Calculated properties

According to r²SCAN, Na2CaAu2 [P42/mnm] has a minimum over directions of the r2SCAN phonon-limited resistivity ρ at 300 K of 27.53 μΩ·cm, a ratio of the largest to the smallest principal resistivity calculated with r2SCAN of 1.08, a phonon-limited resistivity at 77 K from the Ziman formula (r2SCAN) of 6.38 μΩ·cm, a phonon-limited (1/ρ)(dρ/dT) at T = 300 K from r2SCAN of 0.342 % per K, a r2SCAN Drude scattering time τ at 300 K of 19.3 fs and a r2SCAN plasma frequency of 2.96 eV.
According to r²SCAN, Zr4GaN2 [Cmcm] has a minimum over directions of the r2SCAN phonon-limited resistivity ρ at 300 K of 20.03 μΩ·cm.